Calculated properties

Formula, Symmetry, Method, r.m.s. velocity on the Fermi surface [10⁵ m/s], Unscreened plasma frequency along a [eV], Plasma energy along the b direction [eV], c-axis plasma frequency [eV]
Sc2SbTe, "R-3m, rhombohedral", r²SCAN, 5.34, 4.04, 4.04, 3.76